Crystal, Symmetry, Theory, ΔE to next VB (same spin) [eV]
LiTcF5, "C2/c, monoclinic", DFT-r2SCAN, 0.42
Tl2VF5, "C2/c, monoclinic", r²SCAN+U, 0.00